At the r2SCAN level, CaO12Pd2Sr7 (R32, No. 155) (for T = 300 K) shows a lattice thermal conductivity κ_L in the a direction of 3.7 W/(m K), a phonon thermal conductivity along b of 3.7 W/(m K) and a κ_L along c of 4.8 W/(m K).
According to r2SCAN+rVV10, SeTe (P1, No. 1) (for T = 600 K) has a lattice heat conductivity of 0.82 W/(m K), a lattice thermal conductivity without isotope scattering of 0.82 W/(m K), a polycrystalline lattice thermal conductivity (100 nm grain size) of 0.70 W/(m K), a lattice heat diffusivity of 0.60 mm²/s, a constant-volume heat capacity of 1.36 MJ/(m³ K) and a heat-capacity-weighted anharmonic linewidth (% of frequency) of 6.4.
According to r2SCAN, Nb2O4Sr (Pbcm, No. 57) (for T = 600 K) has a lattice thermal conductivity κ_L in the a direction of 14 W/(m K), a phonon thermal conductivity along b of 4.1 W/(m K) and a κ_L along c of 12 W/(m K).
According to r2SCAN, Co4CuInSe8 (F-43m, No. 216) (for T = 600 K) has a lattice heat conductivity of 3.7 W/(m K), a lattice thermal conductivity without isotope scattering of 3.7 W/(m K), a polycrystalline lattice thermal conductivity (100 nm grain size) of 2.4 W/(m K), a lattice heat diffusivity of 1.7 mm²/s, a constant-volume heat capacity of 2.13 MJ/(m³ K) and a heat-capacity-weighted anharmonic linewidth (% of frequency) of 2.2.